r2SCAN+rVV10 run on orthorhombic Ba3InAs3 in Pnma finished: energy above the convex hull = 0.0 meV atom⁻¹, cohesion energy = 3.88 eV per atom, density ρ = 5.36 g/cm^3
r2SCAN+rVV10 run on monoclinic Ba2LaInTe4 in P2/m finished: energy above the convex hull = 97 meV atom⁻¹, cohesion energy = 4.29 eV per atom, density ρ = 5.48 g/cm^3, formation energy with SOC = -1.617 eV per atom
r2SCAN+U run on tetragonal Rb2BaPuF8 in I-4m2 finished: energy above the convex hull = 7 meV atom⁻¹, density ρ = 5.22 g/cm^3
r2SCAN+rVV10 run on orthorhombic Rb2BaSnSb2 in Pmc21 finished: energy above the convex hull = 21 meV atom⁻¹, cohesion energy = 2.89 eV per atom, density ρ = 4.71 g/cm^3, formation energy with SOC = -0.732 eV per atom
r2SCAN+rVV10 run on monoclinic Ac4N2Te2S in C2/m finished: energy above the convex hull = 0.0 meV atom⁻¹, cohesion energy = 5.64 eV per atom, density ρ = 7.74 g/cm^3, formation energy with SOC = -1.963 eV per atom
r2SCAN+rVV10 run on skippenite (Bi2TeSe2) in R-3m finished: energy above the convex hull = 41 meV atom⁻¹, cohesion energy = 2.95 eV per atom, density ρ = 7.55 g/cm^3, formation energy with SOC = -0.252 eV per atom; vs experimental value: density 7.94 g/cm³ (tetradymite structure, from X-ray cell), formation enthalpy -128 kJ/mol
DFT (r2SCAN) run on trigonal Tl3HgCd2F9 in P-3m1 finished: energy above the convex hull = 28 meV atom⁻¹, cohesion energy = 3.19 eV per atom, density ρ = 7.61 g/cm^3, formation energy with SOC = -2.022 eV per atom
r2SCAN+rVV10 run on monoclinic Cs2Mg3SnAs4 in Cm finished: energy above the convex hull = 3 meV atom⁻¹, cohesion energy = 2.97 eV per atom, density ρ = 4.23 g/cm^3, formation energy with SOC = -0.697 eV per atom
r2SCAN+rVV10 run on monoclinic RbCaSnCl5 in C2/c finished: energy above the convex hull = 80 meV atom⁻¹, cohesion energy = 3.67 eV per atom, density ρ = 2.70 g/cm^3, formation energy with SOC = -2.034 eV per atom
r2SCAN+U run on trigonal Ba2YV2F11 in P32 finished: energy above the convex hull = 83 meV atom⁻¹, density ρ = 4.71 g/cm^3
r2SCAN+U run on orthorhombic NdTiO3 in Pnma (remark: 4f levels left out) finished: energy above the convex hull = 0.0 meV atom⁻¹, density ρ = 6.46 g/cm^3, μ_net without 4f moments = 1 μB per formula unit
DFT (r2SCAN) run on tetragonal CaPbZn2F8 in I-4 finished: energy above the convex hull = 29 meV atom⁻¹, cohesion energy = 4.21 eV per atom, density ρ = 5.32 g/cm^3, formation energy with SOC = -2.938 eV per atom
r2SCAN+rVV10 run on C2H8I3NSn in Pna21 finished: energy above the convex hull = 51 meV atom⁻¹, cohesion energy = 3.45 eV per atom, density ρ = 3.57 g/cm^3, formation energy with SOC = -0.334 eV per atom
DFT (r2SCAN) run on cubic NaBa4Am3O12 in Im-3m finished: energy above the convex hull = 0.0 meV atom⁻¹, cohesion energy = 5.34 eV per atom, density ρ = 7.65 g/cm^3, formation energy with SOC = -2.919 eV per atom
r2SCAN+rVV10 run on Tl3Sc2CrSe6 in C2/m finished: energy above the convex hull = 20 meV atom⁻¹, cohesion energy = 4.14 eV per atom, density ρ = 6.86 g/cm^3, formation energy with SOC = -1.155 eV per atom
r2SCAN+rVV10 run on triclinic CsCd2InBr8 in P-1 finished: energy above the convex hull = 51 meV atom⁻¹, cohesion energy = 2.68 eV per atom, density ρ = 4.58 g/cm^3
DFT (r2SCAN) run on orthorhombic Zn2NBr in Pnma finished: energy above the convex hull = 0.0 meV atom⁻¹, cohesion energy = 2.78 eV per atom, density ρ = 5.16 g/cm^3
r2SCAN+rVV10 run on monoclinic C9H16O3 in P21 finished: energy above the convex hull = 113 meV atom⁻¹, cohesion energy = 4.46 eV per atom, density ρ = 1.28 g/cm^3
r2SCAN+rVV10 run on triclinic C20H20O6 in P-1 finished: energy above the convex hull = 201 meV atom⁻¹, cohesion energy = 5.01 eV per atom, density ρ = 1.43 g/cm^3
r2SCAN+U run on monoclinic HfVF6 in C2/m finished: energy above the convex hull = 0.0 meV atom⁻¹, density ρ = 4.33 g/cm^3, formation energy with SOC = -3.681 eV per atom
DFT (r2SCAN) run on hexagonal lanthanum dioxymonocyanamide (La2O2(CN2)) in P63/mmc finished: energy above the convex hull = 0.0 meV atom⁻¹, cohesion energy = 6.72 eV per atom, density ρ = 4.99 g/cm^3
r2SCAN+U run on orthorhombic Cu2CoO3 in Pmmn finished: energy above the convex hull = 43 meV atom⁻¹, density ρ = 6.39 g/cm^3
DFT (r2SCAN) run on trigonal Ba3Ge6O12N2 in P-3 finished: energy above the convex hull = 0.0 meV atom⁻¹, cohesion energy = 5.20 eV per atom, density ρ = 5.10 g/cm^3
r2SCAN+rVV10 run on C9H11NOS in P-1 finished: energy above the convex hull = 218 meV atom⁻¹, cohesion energy = 4.68 eV per atom, density ρ = 1.41 g/cm^3
r2SCAN+U run on MgMnF6 in P-31c finished: energy above the convex hull = 12 meV atom⁻¹, density ρ = 3.56 g/cm^3; vs experimental value: MgMnF6 (LiSbF6 type, R-3): density 3.39 g/cm³ (X-ray density)
DFT (r2SCAN) run on rhombohedral NaCd4P3 in R-3m finished: energy above the convex hull = 0.0 meV atom⁻¹, cohesion energy = 2.21 eV per atom, density ρ = 5.15 g/cm^3
r2SCAN+rVV10 run on monoclinic Sn(OH)Br in C2/m finished: energy above the convex hull = 6 meV atom⁻¹, cohesion energy = 3.61 eV per atom, density ρ = 4.88 g/cm^3, formation energy with SOC = -1.070 eV per atom
r2SCAN+rVV10 run on monoclinic C5H13Cl3N2Zn in P21 finished: energy above the convex hull = 85 meV atom⁻¹, cohesion energy = 3.94 eV per atom, density ρ = 1.78 g/cm^3
r2SCAN+rVV10 run on triclinic C16H14N4OS in P-1 finished: energy above the convex hull = 264 meV atom⁻¹, cohesion energy = 5.04 eV per atom, density ρ = 1.46 g/cm^3
r2SCAN+rVV10 run on trigonal CsLiOsCl6 in P312 finished: energy above the convex hull = 70 meV atom⁻¹, cohesion energy = 3.47 eV per atom, density ρ = 3.38 g/cm^3, formation energy with SOC = -1.379 eV per atom
DFT (r2SCAN) run on Na2LaSmS4 in P2/m (remark: 4f levels left out) finished: energy above the convex hull = 4 meV atom⁻¹, density ρ = 3.90 g/cm^3
r2SCAN+U run on monoclinic Li2Mn2CrO6 in P21 finished: energy above the convex hull = 73 meV atom⁻¹, density ρ = 4.13 g/cm^3